| Formula | Space group | Case | Method | Remark | Result |
|---|---|---|---|---|---|
| Pt15AlSn4 | P4/mmm | - | r²SCAN | - | principal EFG component V_zz at the Al site -0.39 ×10²¹ V/m²; (V_xx − V_yy)/V_zz at the Al site 0.00; Al quadrupolar coupling constant C_Q (absolute value) 1.39 MHz; highest ν_NQR(Al) 0.417 MHz |
| ZrAuPdAl | F-43m | - | r2SCAN+SOC | - | E_form -0.73 eV atom⁻¹ |
| Ba2ScTaO6 | P4/mmm | - | r²SCAN | - | electron effective mass 0.63 m_e |
| wolframite-type zinc tungstate | - | - | r2SCAN+U | - | Fröhlich coupling constant for electrons 2.74; large electron polaron binding energy 192.3 meV; electron large-polaron effective mass 2.703 m_e; optical dielectric constant entering the Fröhlich polaron model 4.84; ε_static (polaron model input) 17.8; average energy of the polar LO modes 67 meV |
| La2PdCu | P4/mmm | - | PET-OMat-S (machine-learned potential) | - | wavenumber of the lowest-lying optical phonon at the Brillouin zone centre (negative if imaginary) 41.09 1/cm |
| CoNi14Zn | Amm2 | - | r2SCAN + spin-orbit coupling | - | local orbital moment on Co for spin quantisation along the c axis 0.085 μB |
| Cs2KScAt6 | Fm-3m | - | r2SCAN+rVV10 | - | number of electrons in occupied 6p states per At atom 5.5; centre of gravity of the occupied At 6p states with respect to the top of the valence band -1.30 eV |
| Sr2MnPt3Sb4 | P-4m2 | - | r²SCAN | - | crystal density 9.15 g cm⁻³ |
| Pd5CuIn2 | Pbam | - | r²SCAN | - | mean atoms-in-molecules (AIM) basin volume for Pd 16.8 Å3; mean atoms-in-molecules (AIM) basin volume for Cu 12.1 Å3; mean atoms-in-molecules (AIM) basin volume for In 14.6 Å3 |
| calcium hexafluorosilicate | R-3 | uniaxial [0001] strain of +1% | PBEsol | - | computed direct gap E_g,dir 7.671 eV |
| C15H14CuIN6O2 | P-1 | - | r2SCAN+rVV10 | - | average volume per atom 10.5 A^3/atom |
| V2F7 | C2/c | - | HSE06 | - | largest unsigned sphere-projected magnetic moment among vanadium sites 1.54 μB |
| Ni6IrPt | P4/mmm | - | r²SCAN | - | unscreened intraband plasma energy 6.02 eV; unscreened plasma energy (minimum over polarisation directions) 5.83 eV; negative of the ratio of the real to the imaginary part of the permittivity at 633 nm 0.52; solar absorptance at zero transmittance 27 %; daylight transmission at 10 nm thickness 16 %; energy width ΔE of the hyperbolic window 0.00 eV |
| RbCuC2 | P42/mmc | electrons | r2SCAN + spin-orbit coupling | - | (S²σ/τ)_max at T = 300 K 13 ×10¹⁰ W/(m K² s); (S²σ/τ)_max at T = 600 K 32 ×10¹⁰ W/(m K² s); (S²σ/τ)_max at T = 900 K 53 ×10¹⁰ W/(m K² s) |
| 50.4Y2O3·29.5ZrO2·15.5HfO2·4.7Ta2O5 glass | - | - | r²SCAN | a learned potential made the glass | static dielectric constant 20.186 |
| Ba3Ge2 | P4/mbm | - | r²SCAN | - | partial DOS of Ba 5d states at E_F per eV and Ba atom 0.57; partial DOS of Ge 4s states at E_F per eV and Ge atom 0.014; partial DOS of Ge 4p states at E_F per eV and Ge atom 0.81 |